Computed values

Task: estimate the PBE result for cubic SiI4 (space group Pa-3).
Answer: unit cell volume (40 atoms) 2267 Å³

Task: estimate the r2SCAN result for tetragonal Ca2AlGaN2 (space group I-4m2).
Answer: unit cell volume 766.9 Å³ and number of atoms in the cell 48

Task: estimate the PET-OMat-S (machine-learned potential) result for hexagonal Mg3Zr (space group P-6m2).
Answer: unit cell volume 89.96 Å³ and number of formula units Z 1

Q: What does r2SCAN give for orthorhombic Sr2CuCoN2 (space group Pmmm)?
A: The unit cell volume (6 atoms) is 102.7 Å³.

Q: What does PBE give for hexagonal Ge3O3(BO3)2 (space group P-6m2)?
A: The unit cell volume (Z = 1) is 380.9 Å³.

Q: What does PET-OMAD-S (machine-learned potential) give for HfV2Al4 (space group I4/mmm)?
A: The unit cell volume is 215.7 Å³, the number of atoms in the cell is 14 and the volume per atom is 15.41 Å³.

Task: estimate the r2SCAN result for Sc4Pt3Si2 (space group P-62m).
Answer: unit cell volume 156.5 Å³, number of formula units Z 1 and volume per atom 17.39 Å³

Task: estimate the PBE result for rhombohedral Mn2Hf3O8 (space group R-3m).
Answer: unit cell volume (hexagonal axes) 521.4 Å³, number of formula units Z 3 and volume per atom 13.37 Å³